Calculated properties

With r2SCAN meta-GGA, we obtain for InPt$_{2}$Ca$_{2}$ [C2/c, #15] a volume of the unit cell (20 atoms) of 452.8 Å³ and a volume per atom of 22.64 Å³. With r²SCAN+SOC, we obtain for Ir [P6$_{3}$/mmc, #194] a volume of the unit cell of 57.01 Å³ and a number of atoms in the cell of 4. With r2SCAN meta-GGA, we obtain for Ir$_{3}$RuO$_{8}$ [R$\bar{3}$, #148] a volume of the unit cell (hexagonal axes) of 350.5 Å³ and a number of atoms in the cell of 36. With DFT (PBEsol), we obtain for SnY$_{2}$La$_{2}$GeO [Cmcm, #63] a volume of the unit cell (28 atoms) of 693.7 Å³. With HSE03, we obtain for Ir$_{2}$SrSi$_{2}$ [I4/mmm, #139] a volume of the unit cell of 176.5 Å³ and a number of formula units Z of 2. With r²SCAN+rVV10, we obtain for GeTe$_{5}$ [Cmcm, #63] a volume of the unit cell (24 atoms) of 811.1 Å³. Calculations on matlockite-type SrBrF [P4/nmm] with HSE06 hybrid DFT yield a volume of the unit cell (6 atoms) of 133.1 Å³ and a volume per atom of 22.19 Å³. With DFT (PBEsol), we obtain for SnZnN$_{2}$ [P$\bar{6}$m2, #187] a volume of the unit cell (4 atoms) of 51.21 Å³. With OFR2, we obtain for L12 Pt$_{3}$Zn a volume of the unit cell of 58.50 Å³ and a number of atoms in the cell of 4. With HSE06+D3, we obtain for Sb$_{2}$S$_{3}$ [R$\bar{3}$m, #166] a volume of the unit cell (hexagonal axes) of 345.0 Å³ and a number of atoms in the cell of 15. Calculations on Li2PbGeS2Se2 [P2] with PET-OMat-S (machine-learned potential) yield a volume of the unit cell of 367.9 Å³ and a number of atoms in the cell of 16. With rev-vdW-DF2, we obtain for InGa3Te4 [R3m] a volume of the unit cell (hexagonal axes) of 769.4 Å³ and a number of formula units Z of 3.